DFT results

Calculations on Ta₁₁Au₂C₉ (space group R-3m, no. 166) with DFT (r2SCAN) yield a ρ of 15.12 g/cc, a formation energy with respect to competing phases of 36 meV/atom, a cohesion energy of 8.02 eV atom⁻¹ and an electronic DOS g(E_F) of 0.42 per eV per atom. With DFT (r2SCAN), we obtain for K4Er3InO8 (space group R-3m) a density of states effective mass for electrons of 0.40 m0, an effective density of states in the conduction band at 300 K of 6.3e+18 cm^-3 and an energy difference between the first and second conduction bands of 1.18 eV.